[DFT (r2SCAN)] ZnPtIrO6 (P-31c), at 600 K: median mean free path of heat carriers = 11 nm, median heat-carrier speed = 2.4 km s⁻¹, median lifetime of heat-carrying phonons = 3.9 ps
[DFT (r2SCAN)] CaZnP (C2/m), at 600 K: median mean free path of heat carriers = 15 nm, median heat-carrier speed = 2.7 km s⁻¹, median lifetime of heat-carrying phonons = 4.8 ps